First-principles data

Rb6Pd2O5 (Cm, #8) by r²SCAN → hull distance 123 meV/atom, E_coh 3.05 eV atom⁻¹, crystallographic density Dx 4.52 g/cm^3
AuIrS2 (C2/c, #15) by r²SCAN → hull distance 80 meV/atom, E_coh 4.47 eV atom⁻¹, crystallographic density Dx 10.08 g/cm^3, formation energy E_f calculated with spin–orbit coupling (SOC) -0.351 eV atom⁻¹